DFT results

WSi2N4 [#160] by DFT-r2SCAN -> minimum energy separation to the next conduction band for states near the CBM 2.63 eV, closest approach in energy of the top valence band to the next lower band around the VBM 2.58 eV, energy of the lowest opposite-spin conduction state above the conduction band minimum 0.00 eV, splitting between the spin-up and spin-down valence band maxima 0.00 eV